r2SCAN+rVV10 predicts that Li3LaPo3 [R-3, #148] has a theoretical lowest direct bandgap including spin-orbit interaction of 1.78 eV.
r2SCAN+rVV10 predicts that Rb2HgTe2 [Ibam] has a theoretical lowest direct bandgap including spin-orbit interaction of 1.51 eV.
r2SCAN+rVV10 gives BiO(NO3) [Pcca, #54] a theoretical lowest direct bandgap including spin-orbit interaction of 2.52 eV.
r2SCAN+rVV10 predicts that CaLaCuTeS2 [Cmcm, #63] has a theoretical lowest direct bandgap including spin-orbit interaction of 1.00 eV.